When PdMoF6 (space group R-3) is calculated with r²SCAN+U, the magnetic moment per formula unit is 0.00 μB.

When Li₂Ti₆O₁₃ (lithium hexatitanate) (space group C2/m, #12) is calculated with r²SCAN+rVV10, the total spin moment is 0.00 μB per formula unit.

We ran DFT (r2SCAN) on Mn₂Fe₂Pd₃ (space group Imm2, #44) (remark: doubtful: it relaxed to a cell whose proportions differ from the given one's by over 8%; another spin order may be lower) and found that its total spin moment is 14.45 μB per formula unit.

We ran hybrid DFT (HSE06) on Mg₃Te₂Se (space group Cmc2₁, #36) and found that its total magnetic moment is 0.00 μB/formula unit.

We ran DFT (r2SCAN) on C14 Laves phase TiFe₂ and found that its magnetic moment is 3.4 μB/formula unit.

We ran r²SCAN+rVV10 on CsLuFeSe3 (space group P21/m) and found that its magnetic moment is 0.00 μB per formula unit.

When Sr₂YMn₃O₈ (space group P4/mmm, #123) is calculated with r²SCAN+U, the net magnetic moment is 0.00 μB per formula unit.

We ran HSE06+D3 on HfCl₂ (hafnium(II) chloride) (space group P6₃/mmc, #194) and found that its total spin moment is 0.00 μB/formula unit.

We ran rev-vdW-DF2 on Al₂TeSe₂ (space group Cc, #9) and found that its total spin moment is 0.00 μB per formula unit.

When LuNi₂O₄ (space group C2/m, #12) is calculated with PBE+U (remark: another spin order may be lower), the magnetic moment per formula unit is 3.10 μB.

When RbAuCl₄ (rubidium tetrachloroaurate(III)) (space group I4/mcm, #140) is calculated with r²SCAN+rVV10, the total spin moment per formula unit is 0.00 μB.

When Cd₃B₂O₄F₄ (space group C2, #5) is calculated with r²SCAN+rVV10, the total spin moment is 0.00 μB per formula unit.

When Cs₂KVCl₆ (space group Fm-3m, #225) is calculated with TM (remark: another spin order may be lower), the total spin moment is 2.0 μB/formula unit.

When TiWCo₅RuAl₄ (space group Pmmm, #47) is calculated with DFT (r2SCAN) (remark: another spin order may be lower), the total spin moment per formula unit is 2.99 μB.

When AmVSi2O7 (space group C2) is calculated with r²SCAN+U, the magnetic moment per formula unit is 8.00 μB.

When HfZr₂Ti (space group I-4m2, #119) is calculated with DFT (r2SCAN), the magnetic moment is 0.53 μB per formula unit.

We ran DFT (r2SCAN) on MgSi4N6 (space group P21/m) and found that its net magnetic moment is 0.00 μB per formula unit.

When Ag2CdGeS4 (space group I-42m) is calculated with hybrid DFT (HSE06), the net moment per formula unit is 0.00 μB.

We ran r²SCAN+U on TlNiPuF6 (space group P-31c) and found that its total magnetic moment per formula unit is 0.00 μB.

When VRe₂C₂ (space group Cmcm, #63) is calculated with DFT (r2SCAN), the magnetic moment is 0.00 μB per formula unit.

When K₇ZrP₄ (space group Pmn2₁, #31) is calculated with r²SCAN+rVV10, the magnetic moment is 1.00 μB/formula unit.

When Tl₂Ag₂GeTe₄ (space group Fmm2, #42) is calculated with r²SCAN+rVV10, the total spin moment is 0.00 μB/formula unit.

When FeNi₄Pt (space group C2/m, #12) is calculated with DFT (r2SCAN), the net moment per formula unit is 6.38 μB.

When Ti₂NbCo (space group P4/mmm, #123) is calculated with DFT (r2SCAN), the total magnetic moment per formula unit is 0.85 μB.

When K4MgNp3O12 (space group Im-3m) is calculated with r²SCAN+U, the total spin moment is 0.00 μB/formula unit.

We ran DFT (r2SCAN) on V₂ReN₂ (space group I4/mmm, #139) and found that its total magnetic moment per formula unit is 0.00 μB.

When LaMg₆Ag₄ (space group P-6m2, #187) is calculated with DFT (r2SCAN), the total spin moment per formula unit is 0.00 μB.

We ran r²SCAN+rVV10 on CdBiSb (space group P1, #1) and found that its net moment per formula unit is 0.00 μB.

We ran r²SCAN+U+rVV10 on K₃Fe₂Cl₉ (space group Cm, #8) and found that its net magnetic moment is 0.00 μB/formula unit.

When Bi₃AsTe₆ (space group R3m, #160) is calculated with HSE06+D3, the total magnetic moment per formula unit is 0.00 μB.

When Rb₂KFeF₆ (space group I4/m, #87) is calculated with r²SCAN+U (remark: the magnetic order is undecided), the total magnetic moment is 5.0 μB/formula unit.

We ran r²SCAN+rVV10 on Ge₂SiS₆ (space group C2/c, #15) and found that its net moment is 0.00 μB per formula unit.